Computed values

Formula & Symmetry & Method & Spectral position of the reflectivity minimum [nm] & Reflectivity at the dip [%] \\
\hline
Fe3Co4Ge & P4/mmm & DFT (r2SCAN) & 440 & 52 \\
tetragonal Co8W & No. 139 & DFT (r2SCAN) & 480 & 59 \\
tetragonal BaCa3Zn4 & No. 123 & DFT (r2SCAN) & 660 & 57 \\
Sr2MgAu3Ga4 & P-4m2 & DFT (r2SCAN) & 720 & 59 \\